{"formula": "1T-CrTe2", "sg": "#164", "xc": "vdW-DF2", "spin moment of Cr [μB]": 2.84}
{"formula": "LaBN2", "sg": "#2", "xc": "r2SCAN", "bulk over shear modulus": 2.12, "longitudinal sound speed [km/s]": 6.00, "transverse sound speed [km/s]": 3.23, "mean sound speed [km/s]": 3.61, "Debye temperature [K]": 459, "minimum lattice thermal conductivity [W/(m K)]": 1.3}
{"formula": "fluorite-type RaF2(110) surface", "case": "film thickness 9.0 Å", "xc": "mBEEF", "theoretical smallest direct gap [eV]": 5.900}
{"formula": "Pd3PtCu", "sg": "#11", "xc": "r2SCAN", "site moments (Pt) [μB]": 0.41, "site moments (Cu) [μB]": 0.05}